We ran r2SCAN+rVV10 on monoclinic CuAl (001) on a cubic SrZrO3 (110) substrate and found that its shortest distance across is 1.80 Å and its interface dipole is 1.15 eV.

When ordered Cd0.5Zn0.5S [Pna21, orthorhombic] is calculated with r²SCAN, the calculated least direct gap is 2.07 eV.

When SeIBr [Cm, monoclinic] is calculated with HSE06, the calculated least direct gap is 1.61 eV, the calculated band gap with spin-orbit coupling is 1.56 eV and the calculated least direct gap with spin-orbit coupling is 1.61 eV.

When C10H8Cl2CoN2 [P-1, triclinic] is calculated with r2SCAN+rVV10, the magnetisation is 0.14 T.